When Ta5Cu (Cmmm, orthorhombic) is calculated with rev-vdW-DF2, the unit cell volume is 205.0 Å³ and the number of formula units Z is 2. When BaHgSe2 (R-3m, rhombohedral) is calculated with SevenNet-l3i5 (machine-learned potential), the unit cell volume (hexagonal axes) is 548.2 Å³ and the number of formula units Z is 3. We ran r2SCAN meta-GGA on Ta6Pt7 (R-3m) and found that its unit cell volume (hexagonal axes, Z = 3) is 645.3 Å³. When HfVN2 (Pmmm) is calculated with GGA-PBE, the unit cell volume (4 atoms) is 42.53 Å³. We ran GGA-PBE on MgCdZn2S4 (Pm, monoclinic) and found that its unit cell volume is 178.1 Å³ and its number of formula units Z is 1. We ran r2SCAN meta-GGA on calcium selenate (CaSeO4) (Cmcm, orthorhombic) and found that its unit cell volume is 334.3 Å³ and its number of formula units Z is 4. When LiFeSn2O6 (R3) is calculated with rigid-ion Morse (force field) (remark: not the ground state), the unit cell volume (hexagonal axes, Z = 3) is 329.9 Å³. We ran GGA-PBEsol on YScInN3 (P3m1, trigonal) and found that its unit cell volume is 75.59 Å³ and its number of atoms in the cell is 6.